Simulation summary

DFT-r2SCAN predicts that ZrRh$_{2}$Cu (Fm-3m) has a states at the Fermi level per eV per atom of its element (Zr 4d) of 0.62, a states at the Fermi level per eV per atom of its element (Rh 4d) of 0.76 and a states at the Fermi level per eV per atom of its element (Cu 3d) of 0.29.
DFT-r2SCAN predicts that SrCa3O4 (Pm-3m) has a mean phonon frequency (Sr) of 176 cm-1, a mean phonon frequency (Ca) of 218 cm-1 and a mean phonon frequency (O) of 327 cm-1.